Calculated properties

r2SCAN+U run on Fe2MgO6Pd (R3, No. 146) finished: hole eff. mass (ab plane) = 23 m_0, m*h,∥c = 19 m_0
r2SCAN shifted to the HSE06 gap run on AgBi2ScS5 (Cmc21) finished: refractive index along the a axis at 589 nm = 3.55, b-axis refractive index at 589 nm = 3.97, c-axis refractive index at 589 nm = 3.42
r2SCAN run on CuIn0.125B0.875S2 (I-42d, No. 122), chemically disordered alloy finished: volume = 14.9 Å3/atom
r2SCAN run on MgW0.35Mo0.65O4 (P2/c, No. 13), chemically disordered alloy finished: ΔHf = -2.54 eV atom⁻¹
G0W0@r2SCAN (with r2SCAN's spin-orbit coupling added) run on wolframite-type ScTaO4 (P2/c) finished: calculated spin-orbit-corrected G0W0 minimum direct gap = 6.35 eV, calculated energy of the minimum direct gap above Eg in G₀W₀ with SO coupling = 0.00 eV
r2SCAN run on SrPbGeO4 (P212121) finished: mean atoms-in-molecules (AIM) basin volume for Sr = 16.5 Å^3, mean atoms-in-molecules (AIM) basin volume for Pb = 24.0 Å^3, mean atoms-in-molecules (AIM) basin volume for Ge = 7.8 Å^3, mean atoms-in-molecules (AIM) basin volume for O = 15.3 Å^3
r2SCAN run on BCr6 (Cmcm, No. 63) finished: maximum local magnetic moment = 2.42 μ_B, μ_0M_s = 0.00 T, absolute spin polarisation at the Fermi level = 0.00 %, magnetic energy difference ΔE = E_other − EFM (lowest-energy other order) = -201 meV per magnetic atom
r2SCAN run on Y2Al (P63/mmc) finished: μ_0M_s = 0.11 T, DOS spin polarization at EF = 54 %
PBEsol run on Co3Si (P6_3/mmc, No. 194), (0001) slab, spin polarization neglected finished: E_surf = 2.57 J/m2
PET-MAD-S 1.6 (machine-learned potential) run on Sc2SeSn (Cmcm, No. 63) finished: incompressibility = 72 GPa
HSE06 + SOC run on TlSe-type GaInTe2, hole transport finished: 300 K Seebeck coefficient when doped to 1e+18 carriers per cubic centimeter = 77 μV K⁻¹, 300 K Seebeck coefficient when doped to 1e+19 carriers per cubic centimeter = 147 μV K⁻¹, 300 K Seebeck coefficient when doped to 1e+20 carriers per cubic centimeter = 67 μV K⁻¹
r2SCAN+rVV10 run on Ba2CuPaS5 (Cmc2_1, No. 36) finished: ΔE_hull = 0.0 meV per atom, cohesive energy = 5.34 eV atom⁻¹, D_calc = 5.28 g/cm^3, DFT+SOC formation energy = -1.916 eV atom⁻¹
r2SCAN run on V3Mo/a-Al2O3 gate stack (remark: a learned potential made the glass) finished: metal work function after separation from the dielectric = 3.834 eV, ideal work of separation with unrelaxed surfaces = 2.965 J/m2
r2SCAN run on Ba4O6Rh (R-3c, No. 167) finished: one-dimensional rms displacement of Ba atoms at 0 K = 0.037 Å, one-dimensional rms displacement of Rh atoms at 0 K = 0.032 Å, one-dimensional rms displacement of O atoms at 0 K = 0.061 Å
r2SCAN+rVV10 run on Ga3PTe3 (Cm, No. 8) finished: 4s orbital population per Ga atom (occupied states) = 1.1, barycentre of the filled part of the Ga 4s band referenced to the valence band edge Ev = -7.95 eV, 4p orbital population per Ga atom (occupied states) = 1.9, 3p orbital population per P atom (occupied states) = 3.7, barycentre of the filled part of the P 3p band referenced to the valence band edge Ev = -4.34 eV, 5s orbital population per Te atom (occupied states) = 1.7
rev-vdW-DF2 run on Hf2NbS5Te (Cm), -1.5% uniaxial strain along [100], other dimensions held finished: density of states N(E) averaged over approximately EF ± 0.2 eV = 0.388 states/eV per atom, energy difference ΔE with respect to the unstrained lattice = 2.218 meV per atom, uniaxial stress (tension positive) = -1.987 GPa